C₃H₇NS (space group P2₁2₁2₁, no. 19) | r2SCAN+rVV10 shifted to the HSE06 gap | long-wavelength refractive index 1.75 | optical dielectric constant 3.08 | RI at 589 nm 1.80 | long-wavelength Δn 0.188 | birefringence at 589 nm 0.232 | Abbe number 21